Simulation summary

With r²SCAN, we obtain for Co3NiPdPtCu4 in P4/mmm, tetragonal (remark: the magnetic order is undecided) a total magnetic moment of 6.61 μB per formula unit. Calculations on MgAgAs-type ErPdSb with r2SCAN+SOC (remark: other calculations of this phase find no net moment) yield a total magnetic moment of 2.86 μB per formula unit. With r2SCAN+rVV10, we obtain for SeO2 in P21, monoclinic a total magnetic moment of 0.00 μB per formula unit. With r²SCAN, we obtain for NaLaRu2O6 in P4/mmm, tetragonal (remark: doubtful; another spin order may be lower) a total magnetic moment of 3.97 μB per formula unit. With LDA, we obtain for tetrataenite (FeNi) a total magnetic moment of 2.95 μB per formula unit. With PBEsol+SOC, we obtain for Fe4Ir in I4/m, tetragonal a total magnetic moment of 10.85 μB per formula unit. Calculations on Ba3ThSnS7 in P63 with r²SCAN yield a total magnetic moment of 0.00 μB per formula unit. Calculations on WMnFe2 in F-43m, cubic with GGA-PBE yield a total magnetic moment of 5.05 μB per formula unit. With r2SCAN+rVV10, we obtain for RbKCuP in Pnma a total magnetic moment of 0.00 μB per formula unit. Calculations on Y2Co5As2 in P4/mmm, tetragonal with HSE06 (remark: another spin order may be lower) yield a total magnetic moment of 5.83 μB per formula unit. Calculations on Ni3Cu4Zn in C2/m with r²SCAN yield a total magnetic moment of 0.00 μB per formula unit. With vdW-DF-cx, we obtain for ZrSe2S in P21/m, monoclinic a total magnetic moment of 0.00 μB per formula unit.